Cs₃H₂F (Fmmm)
functional: DFT-HSE06
volume of the unit cell (Z = 4): 737.3 Å³

rutile SnO₂
functional: DFT-HSE06
volume of the unit cell: 72.06 Å³
number of formula units Z: 2

purple plague (AuAl2) (Fm-3m)
functional: PET-OMAD-S (machine-learned potential)
volume of the unit cell: 216.5 Å³
number of atoms in the cell: 12
volume per atom: 18.04 Å³

InAl₃As₃P (Pm)
functional: DFT-PBEsol
volume of the unit cell: 187.5 Å³
number of formula units Z: 1

Na3LiV4O12 (C2)
functional: DFT-PBE
volume of the unit cell: 567.5 Å³
number of formula units Z: 2

Sn₃In (Pm-3m)
functional: MACE-MPA-0 (machine-learned potential)
volume of the unit cell: 109.8 Å³
number of formula units Z: 1
volume per atom: 27.46 Å³

delafossite CuInO₂ (R-3m)
functional: vdW-DF-cx
volume of the unit cell (hexagonal axes): 164.8 Å³
number of atoms in the cell: 12

InTaO₂F₂ (P4/mmm)
functional: DFT-HSE06
volume of the unit cell: 99.84 Å³
number of formula units Z: 1

Y2Ge3Te6 (C2/m)
functional: r²SCAN+rVV10
volume of the unit cell (22 atoms): 676.7 Å³

In2Al3As4P (I-4m2)
functional: DFT-HSE06
volume of the unit cell (20 atoms): 487.4 Å³
volume per atom: 24.37 Å³

MgZn2HgSe4 (Ama2)
functional: PET-OMAD-S (machine-learned potential)
volume of the unit cell: 791.6 Å³
number of formula units Z: 4

Bi₂MnO₄ (Imm2)
functional: r²SCAN+U
volume of the unit cell (Z = 2): 210.3 Å³

HfTa₂WO₈ (P-1)
functional: DFT-PBEsol
volume of the unit cell: 141.0 Å³
number of atoms in the cell: 12

IrSb₂ (P2₁/c)
functional: CHGNet 0.3.0 (machine-learned potential)
volume of the unit cell: 273.2 Å³
number of atoms in the cell: 12
volume per atom: 22.77 Å³

SrIrIn₂ (Cmcm)
functional: DFT-PBEsol
volume of the unit cell: 375.5 Å³
number of formula units Z: 4

CaInSn2 (P4/mmm)
functional: DFT-r2SCAN
volume of the unit cell: 105.3 Å³
number of formula units Z: 1